Simulation summary

DFT (r2SCAN) predicts that tetragonal Pd-Zn-Al compound Pd6ZnAl (P4/mmm, tetragonal) has a bare intraband plasma frequency ħω_p of 5.64 eV, a smallest principal Drude plasma energy ħω_p of 5.44 eV, a plasmonic quality factor −ε_1/ε_2 at 633 nm of 0.10, an opaque-surface solar absorptance α_sol of 34 %, a T_vis of a 10 nm film of 18 % and a hyperbolic window width of 0.00 eV.